DFT results

CdMg₃S₂Te₂ (space group #6) by HSE → lowest optical phonon at the zone centre (negative if imaginary) 43.90 cm⁻¹
Cu₄O₃ (space group #141) by GGA-PBEsol (remark: doubtful) → lowest optical phonon at the zone centre (negative if imaginary) 55.33 cm⁻¹
PNbO₄ (space group #88) by SevenNet-0 (machine-learned potential) → lowest optical phonon at the zone centre (negative if imaginary) 76.42 cm⁻¹
In₄GaPSb₄ (space group #160) by SevenNet-l3i5 (machine-learned potential) → lowest optical phonon at the zone centre (negative if imaginary) 22.67 cm⁻¹